First-principles data

* Zn2TeS in Cm, S on Zn's site, site 2a at 0.23 0 0.75: DFT-HSE06 transition level ε(0/+) measured from the VBM 0.18 eV, transition level ε(0/+) measured down from the CBM 1.92 eV, transition level ε(2-/0) measured from the VBM 1.18 eV, transition level ε(2-/0) measured down from the CBM 0.92 eV
* InGaZnO4 in P2/m, Sn on In's site next to a vacancy of O, an ordered alloy: PBE0 transition level ε(+/3+) measured from the VBM 2.52 eV
* Y2(CN2)3 in R-3c, Si on N's site: r2SCAN with HSE06 band edges (remark: further charges may be stable) transition level ε(+/3+) measured from the VBM 2.00 eV, transition level ε(+/3+) measured down from the CBM 3.23 eV, transition level ε(-/0) measured from the VBM 3.17 eV, transition level ε(-/0) measured down from the CBM 2.06 eV
* Sb8Se3S9 in P-1, point defect Sn(Sb), Wyckoff position 2i (0.14, 0.82, 0.53): DFT-HSE06 transition level ε(-/+) measured from the VBM 0.59 eV, transition level ε(-/+) measured down from the CBM 1.09 eV